Within DFT-r2SCAN, SrNiSi2 (space group R3m) is found to have a unit cell volume (hexagonal axes, 12 atoms) of 231.4 Å³.
Within DFT-r2SCAN, Ca1 Ir1 Ni1 (space group Imma) is found to have a unit-cell volume of 196.3 Å³, a number of formula units Z of 4 and a volume per atom of 16.36 Å³.
Within DFT-r2SCAN, Cd1 S4 Si1 Tl2 (space group I-42m) is found to have a cell volume of 396.9 Å³ and a number of formula units Z of 2.
Hf2 Si3 (space group Pmmn) was studied in DFT-r2SCAN, where its unit cell volume equals 164.9 Å³ and its number of atoms in the cell equals 10.